First-principles data

When VS2 [P3] is calculated with r²SCAN+rVV10 (remark: the magnetic order is undecided), the magnetic moment per formula unit is 0.05 μB.
When SnTaVS6 [P-31m] is calculated with HSE06+D3(BJ) (remark: not the ground state), the magnetic moment per formula unit is 1.34 μB.
We ran r²SCAN+D4 on Bi2SCl4 [Ima2] and found that its magnetic moment per formula unit is 0.00 μB.
We ran r²SCAN+U on Sr3Cr10O16 [P2_1/m] (remark: the magnetic order is undecided) and found that its magnetic moment per formula unit is 0.00 μB.
When Bi2RuVO6 [P4/mmm] is calculated with DFT-PBEsol (remark: another spin order may be lower), the magnetic moment per formula unit is 0.57 μB.
We ran DFT (LDA) on hexagonal Mn3Ge and found that its magnetic moment per formula unit is 6.35 μB.
When CaNdNi6 [P4/mmm] is calculated with DFT-r2SCAN (remark: 4f moments left out; the magnetic order is undecided), the magnetic moment per formula unit is 0.00 μB.
When TcO2·2H2O [C2/m] is calculated with r²SCAN+rVV10, the magnetic moment per formula unit is 0.00 μB.
We ran DFT-r2SCAN on Ti2VSe4 [Cm] and found that its magnetic moment per formula unit is 0.00 μB.
We ran DFT-r2SCAN on In4Si [P-3] and found that its magnetic moment per formula unit is 0.00 μB.
When TaO(AsO4) [C2/c] is calculated with DFT-r2SCAN, the magnetic moment per formula unit is 0.00 μB.
We ran DFT-PBE on Ni2OTe [P21/m] and found that its magnetic moment per formula unit is 0.31 μB.